Simulation summary

## CoFeSi (space group Pnma)
r²SCAN results
largest atomic moment: 2.66 μB
magnetisation: 1.03 T
size of the spin polarisation at Fermi level: 9 %
lead of parallel spins over the best other order: 78 meV per magnetic atom